DFT results

We ran SOGGA on ZrSc7Sb4 [I-42m] and found that its unit-cell volume is 535.8 Å³ and its number of formula units Z is 2.
We ran PBE+D3(BJ) on In4S3Te3 [R3m] and found that its unit-cell volume (hexagonal axes) is 778.4 Å³, its number of formula units Z is 3 and its volume per atom is 25.95 Å³.
When ZrCd [P4/nmm] is calculated with PET-OMAD-S (machine-learned potential), the unit-cell volume is 84.13 Å³ and the number of formula units Z is 2.
When K2PdI2Br4 [C2/m] is calculated with r²SCAN+rVV10, the unit-cell volume is 586.4 Å³ and the number of atoms in the cell is 18.
When Rb5Au2Bi [I4/mcm] is calculated with DFT (r2SCAN), the unit-cell volume is 1390 Å³ and the number of atoms in the cell is 32.
We ran HSE12s on Nb3Mo5 [P4/mmm] and found that its unit-cell volume is 129.1 Å³, its number of formula units Z is 1 and its volume per atom is 16.13 Å³.
When Ga2Al4N3P3 [Cm] is calculated with PET-MAD-S 1.6 (machine-learned potential), the unit-cell volume (Z = 2) is 360.8 Å³ and the volume per atom is 15.03 Å³.
We ran DFT (PBEsol) on Hg5Mg2S7 [R-3m] and found that its unit-cell volume (hexagonal axes) is 824.5 Å³ and its number of formula units Z is 3.
When WTlF6 [R-3] is calculated with PET-OMat-S (machine-learned potential), the unit-cell volume (hexagonal axes) is 616.8 Å³, the number of formula units Z is 3 and the volume per atom is 25.70 Å³.
When Cu2ZnVS4 [I-4] is calculated with DFT (PBEsol), the unit-cell volume is 286.9 Å³, the number of atoms in the cell is 16 and the volume per atom is 17.93 Å³.
We ran DFT (PBEsol) on Ru3Si2 [P-6m2] and found that its unit-cell volume (Z = 1) is 72.00 Å³ and its volume per atom is 14.40 Å³.
When LiLa2FeO6 [C2/m] is calculated with DFT (r2SCAN), the unit-cell volume is 448.0 Å³, the number of atoms in the cell is 40 and the volume per atom is 11.20 Å³.
We ran CHGNet 0.3.0 (machine-learned potential) on GeSi15 [Amm2] and found that its unit-cell volume (32 atoms) is 659.3 Å³ and its volume per atom is 20.60 Å³.
We ran DFT (r2SCAN) on Ga2SiO3 [Pnma] and found that its unit-cell volume is 386.9 Å³ and its number of formula units Z is 4.
We ran DFT (PBEsol) on HfZr2SiO8 [R-3m] and found that its unit-cell volume (hexagonal axes) is 361.8 Å³ and its number of formula units Z is 3.
We ran DFT (PBE) on Co2ZrSi2 [I4/mmm] and found that its unit-cell volume (Z = 2) is 136.6 Å³.
We ran DFT (PBEsol) on Ti4NbV3Si4 [I-42m] and found that its unit-cell volume (Z = 2) is 350.3 Å³.
When Au4Cu2Zn3 [C2/m] is calculated with PET-OMAD-S (machine-learned potential), the unit-cell volume (18 atoms) is 263.4 Å³ and the volume per atom is 14.64 Å³.
We ran rSCAN on Ti2RuAl3 [P3m1] and found that its unit-cell volume is 95.05 Å³ and its number of atoms in the cell is 6.
When VPd2Au5 [Pbam] is calculated with DFT (r2SCAN), the unit-cell volume (Z = 2) is 264.5 Å³.
When Co3Fe2VO8 [R-3m] is calculated with PBE+U, the unit-cell volume (hexagonal axes) is 454.4 Å³, the number of atoms in the cell is 42 and the volume per atom is 10.82 Å³.
We ran r²SCAN+D3 on AlVTe2O8 [P21/c] and found that its unit-cell volume (48 atoms) is 611.5 Å³.
We ran hybrid DFT (HSE06) on RaBaHf2O6 [P63/mmc] and found that its unit-cell volume (Z = 2) is 318.0 Å³.
We ran r²SCAN+U on GdNpO4 [P4/mmm] and found that its unit-cell volume (Z = 1) is 77.22 Å³.